DFT results

Crystal, Space group, Method, Volume of the unit cell (hexagonal axes) [Å³], Number of atoms in the cell
TaRu₆N₇, R3̄, PBEsol, 416.2, 42